First-principles data

r2SCAN run on AgSc₇Hf₁₆N₁₆ (#69) finished: magnetic moment = 0.00 μB per formula unit
r2SCAN+rVV10 run on AgTaO₃ (silver tantalate) (#12) finished: total spin moment = 0.00 μB/formula unit
r2SCAN run on Ti3Sb (Cmme) finished: net moment = 0.00 μB/formula unit
PBE run on rocksalt holmium monobismuthide (remark: other calculations of this phase find no net moment) finished: net magnetic moment = 3.88 μB per formula unit
PBEsol run on Ta₄PTe₄ (#124) finished: magnetic moment = 0.00 μB/formula unit
r2SCAN+D3 run on TeSe₂ (#3) finished: total spin moment = 0.00 μB/formula unit
PBEsol run on CeThO₄ (#123) finished: magnetic moment = 0.00 μB/formula unit
r2SCAN run on ScPdBC (#129) finished: net magnetic moment = 0.00 μB per formula unit
r2SCAN run on CeYP₂ (#166) finished: net magnetic moment per f.u. = 0.85 Bohr magnetons
r2SCAN+U run on Ni7Ga2O10 (P1) finished: total spin moment = 0.00 μB per formula unit
PBEsol run on MnPd₃Al₄ (#123) (remark: other calculations of this phase find no net moment) finished: total magnetic moment = 1.35 μB per formula unit
r2SCAN run on YMn₂Pd₉ (#123) finished: magnetic moment = 0.00 μB/formula unit
r2SCAN run on Cr₂Ru (#227) (remark: the magnetic order is undecided) finished: total spin moment per formula unit = 0.00 μB
revPBE run on WAl₄ (#8) finished: total magnetic moment = 0.00 μB per formula unit
r2SCAN run on Sc₄SeS₅ (#12) finished: total magnetic moment = 0.00 μB per formula unit
PBEsol run on Mn₆Te₅S (#155) (remark: not the ground state) finished: net moment per formula unit = 21.42 μB
r2SCAN+rVV10 run on BaMg₂Ga₂N₄ (#83) finished: total spin moment per formula unit = 0.00 μB
PBEsol run on NbPt₂ (#71) finished: total spin moment = 0.00 μB/formula unit
optPBE-vdW run on Rb₂MnBr₄ (#69) finished: total spin moment = 0.00 μB per formula unit
r2SCAN+U run on GeVF₄ (#31) finished: net moment per formula unit = 3.0 μB
r2SCAN run on orthorhombic dinickel silicide finished: total magnetic moment = 0.00 μB per formula unit
r2SCAN run on LuSiF₇ (#4) finished: magnetic moment per formula unit = 0.00 μB
r2SCAN run on LiAgReI₆ (#146) (remark: another spin order may be lower) finished: magnetic moment = 3.00 μB per formula unit
r2SCAN run on AgCuAl₂Te₄ (#82) finished: total spin moment = 0.00 μB per formula unit
r2SCAN+U run on Au₂AlCrO₄ (#164) finished: net magnetic moment = 0.00 μB per formula unit
r2SCAN+rVV10 run on V8C7 (Fm-3m) finished: magnetic moment = 0.00 μB per formula unit
r2SCAN run on Fe₄IrMnSi₂ (#115) finished: net magnetic moment per f.u. = 12.12 Bohr magnetons
r2SCAN+D4 run on Ga2TiI6 (P21/c) finished: total magnetic moment = 0.00 μB per formula unit
LDA+SOC run on VPt (#221) finished: total magnetic moment = 1.63 μB per formula unit
r2SCAN run on RuIrO₃ (#2) finished: net moment = 0.01 μB/formula unit
PBEsol run on Ba₂FeVO₆ (#25) (remark: another spin order may be lower) finished: total spin moment per formula unit = 3.81 μB
PBE run on Mn₁₅Ga₃Sb₂ (#139) finished: magnetic moment per formula unit = 6.46 μB